At the HSE06 level, a vacancy of Si next to interstitial F in 4H-SiC (P63mc) (remark: v_Si–F_i can rearrange into a lower defect; another spin is within 0.1 eV) shows a net spin moment (charge 0) of 1 μB and a net spin moment (charge -1) of 2 μB.
According to HSE06 with spin–orbit coupling, hole-type charge carriers in CaIrO3-type MgGeO3 has a Seebeck coefficient at 300 K (doping 1e+18 per cm³) of 645 μV/K, a Seebeck coefficient at 300 K (doping 1e+19 per cm³) of 448 μV/K, a Seebeck coefficient at 300 K (doping 1e+20 per cm³) of 257 μV/K and a Seebeck coefficient at 300 K (doping 1e+21 per cm³) of 123 μV/K.
At the r²SCAN level, Hf4RhPd3 (Pm) shows a plasma frequency of 3.10 eV, a rms Fermi velocity of 3.12 ×10⁵ m/s, a resistivity times mean free path of 17.2 ×10⁻¹⁶ Ω m², a lowest plasma frequency of 3.08 eV, a highest plasma frequency of 3.12 eV and a resistivity times mean free path along best axis of 16.6 ×10⁻¹⁶ Ω m².
According to r2SCAN+rVV10, AgIn4AlTe8 (P-42m) (calculated at 300 K) has a cubic forces at classical thermal displacements percent of harmonic of 21, a four phonon percent of heat carrying phonons scattering of 19 and a tunnelling percent of conductivity of 5.
At the r2SCAN+rVV10 with HSE06 band edges level, Se_Te in Cu2CdGeTe2Se2 (Fmm2) (under the most favorable growth conditions for the defect) shows a formation energy with Fermi level at valence band top (charge 0) of -0.03 eV.
At the r²SCAN level, TiTa3Fe4 (P4/mmm) shows a plasma frequency of 4.40 eV, a rms Fermi velocity of 4.35 ×10⁵ m/s, a resistivity times mean free path of 11.7 ×10⁻¹⁶ Ω m², a lowest plasma frequency of 3.56 eV, a highest plasma frequency of 4.77 eV and a resistivity times mean free path along best axis of 9.93 ×10⁻¹⁶ Ω m².
According to HSEsol, TiNbMoCu (F-43m) (ε_biax = -1% in the (001) plane) has a volume of 15.0 Å³ per atom.
According to HSE06, Sr2Sn(OH)8(001) (P2_1/c) (top layer half a layer of O4H2, then 2 H, from the bulk band edges) has a surface electron affinity of 1.53 eV.
According to r²SCAN, CuB2O4 (I-42d) has an electron density of states mass of 22 m_e, an effective density of conduction states at 300 K of 2.6e+21 per cm³, a distance to the next conduction band of its spin of 0.38 eV, a distance to the conduction bottom of the other spin of 0.01 eV, a hole mass of 2.9 m_e and a hole density of states mass of 2.6 m_e.
At the r²SCAN level, Cd4Se2STe (I-42m) shows a volume of 29.5 Å³ per atom.
According to rVV10, NbS2 (R-3m) (-3% uniaxial strain parallel to [11-20]) has a density of states within about 0.2 eV of the Fermi level of 0.605 states/eV per atom, a mean Fermi velocity of 4.327 10⁵ m/s, an energy relative to the unstrained cell of 7.583 meV/atom and a uniaxial stress, positive in tension of -4.203 GPa.
According to TASK, CoAg3Al4 (C222) has a reflectance at 589 nm of 66.04 %, a refractive index at 589 nm of 3.199, an extinction coefficient at 589 nm of 4.477, a refractive index at 193 nm of 0.874 and an extinction coefficient at 193 nm of 2.033.